Simulation summary

Compound, Symmetry, Method, Result
Nb4AlC3, P63/mmc, r2SCAN, Drude plasma frequency in the a direction 3.4 eV; plasma energy along the c axis 2.1 eV
hexagonal InNbS2, P-6m2, r2SCAN, free-carrier plasma frequency 3.1 eV; rms Fermi velocity 0.43 ×10⁶ m/s; logarithmic average phonon frequency ω_log 9.7 meV; ħω̄_2 20 meV; electron-phonon coupling constant λ times mean square phonon energy 290 meV²; λ-weighted median phonon energy 10 meV